{"compound": "Fe₁₀V₂Tb", "space_group": "Immm, #71", "method": "r²SCAN+DMFT at 600 K with a fixed double counting, paramagnetic, with an assumed rate for phonons", "electrical resistivity at 600 K from dynamical mean-field theory [μΩ-cm]": 93}